TiMo₄Cu (F4̄3m, cubic) by DFT (LDA) -> unit-cell volume (Z = 4) 373.2 Å³, volume per atom 15.55 Å³
YAgSe2 (P-3m1) by DFT-r2SCAN -> unit-cell volume 96.39 Å³, number of formula units Z 1
Hf4SiC2As (P-6m2) by rev-vdW-DF2 -> unit-cell volume 124.1 Å³, number of formula units Z 1
Na₂AgI₃ (C2/m, monoclinic) by DFT-r2SCAN -> unit-cell volume 383.7 Å³, number of formula units Z 2, volume per atom 31.97 Å³
NaFeSe₃ (R3̄, rhombohedral) by DFT-HSE06 -> unit-cell volume (hexagonal axes) 711.8 Å³, number of formula units Z 6
RbCaF3 (Pm-3m) by DFT-PBE -> unit-cell volume 92.05 Å³, number of formula units Z 1, volume per atom 18.41 Å³
NaCl-type TlBr by DFT-r2SCAN -> unit-cell volume 298.6 Å³, number of atoms in the cell 8, volume per atom 37.33 Å³
Sn₂GeSe₃ (P3̄m1, trigonal) by MACE-MPA-0 (machine-learned potential) -> unit-cell volume (Z = 1) 155.2 Å³
ScRhAuZn (I4̄m2, tetragonal) by DFT-r2SCAN -> unit-cell volume (8 atoms) 126.8 Å³, volume per atom 15.85 Å³
Ba₂SrTiSn₂O₉ (P3̄m1, trigonal) by r²SCAN-L -> unit-cell volume 202.4 Å³, number of atoms in the cell 15
CoPdSi₂ (Pmc2₁, orthorhombic) by DFT-PBEsol -> unit-cell volume 102.9 Å³, number of formula units Z 2
monteponite (CdO) by SevenNet-0 (machine-learned potential) -> unit-cell volume 109.5 Å³, number of formula units Z 4
CaO₆Br₂ (C2/c, monoclinic) by SevenNet-0 (machine-learned potential) -> unit-cell volume (Z = 4) 573.6 Å³
Ga₄AlPAs₄ (Cm, monoclinic) by DFT-PBEsol -> unit-cell volume 443.1 Å³, number of atoms in the cell 20
Cs3TlMo2O8 (P-3m1) by DFT-r2SCAN -> unit-cell volume (Z = 1) 316.8 Å³
CsKAgSbCl₆ (F4̄3m, cubic) by PET-OMAD-S (machine-learned potential) -> unit-cell volume (40 atoms) 1168 Å³